DFT results

When CuCoCr4S8 (F-43m, #216) is calculated with r2SCAN, the theoretical density is 4.07 g cm⁻³, the E_compound − E_competing phases is 5 meV/atom, the cohesive energy (E_coh) is 4.21 eV atom⁻¹ and the DOS(EF) is 0.51 per eV per atom.